YNiAl [P-62m]
functional: HSE06+D3
unit cell volume: 155.0 Å³
number of atoms in the cell: 9

Cs$_{2}$Sn$_{2}$O$_{5}$ [C2/m]
functional: MACE-MPA-0 (machine-learned potential)
volume of the conventional unit cell (18 atoms): 379.0 Å³

FeSn4 [P4/mcc]
functional: rVV10
conventional cell volume (Z = 2): 240.0 Å³

HgSbO$_{3}$ [P-31m]
functional: DFT-r2SCAN
volume of the conventional unit cell: 183.4 Å³
number of formula units Z: 2